{"formula": "rhombohedral potassium lanthanum cerium selenide K3La3CeSe8", "sg": "R-3m, rhombohedral", "xc": "r2SCAN+rVV10", "La NQCC (absolute value) [MHz]": 27.4, "La NQR frequency ν_NQR (highest line) [MHz]": 5.81, "principal EFG component Vzz at the Ce site [×10²¹ V/m²]": 6.08, "Ce quadrupolar asymmetry parameter ηQ": 0.00}
{"formula": "tetragonal Ge1 Ni5 Sb1", "sg": "P4/mmm, tetragonal", "xc": "r2SCAN", "Sb NQCC (absolute value) [MHz]": 90.8, "Sb NQR frequency ν_NQR (highest line) [MHz]": 27.2}